- Li₂GaMnSe₄ (space group P2/m), collinear AFM, moments changing sign from one (010) plane to the next: LDA (remark: doubtful: it includes the strain energy of another functional's geometry) total energy relative to the ferromagnetically initialized calculation 96.73 meV per Mn atom